First-principles data

Compound & Symmetry & Method & Remark & Result \\
\hline
luzonite-type In3GaAs4 & P-43m & r²SCAN+rVV10 & - & mean vibrational wavenumber of the In sublattice 123 1/cm; mean vibrational wavenumber of the Ga sublattice 163 1/cm; mean vibrational wavenumber of the As sublattice 176 1/cm \\
FrHgAs & P63/mmc & HSE06 & - & theoretical electronic band gap 0.00 eV \\
Mg4CuAu & I422 & r²SCAN & metallic, and in good metals electrons carry most of the heat & electronic contribution to the thermal conductivity at 300 K (Wiedemann–Franz law) 120 W/mK; Pugh ratio (K/G) 2.68; P-wave velocity V_P 4.32 km/s; transverse elastic wave velocity v_t 2.16 km/s; mean sound velocity v_m 2.42 km/s; Debye temperature 271 K; minimum lattice thermal conductivity κ_min 0.68 W/mK \\
Sr3TiV2O9 & C2 & r²SCAN+U & - & incompressibility 175 GPa \\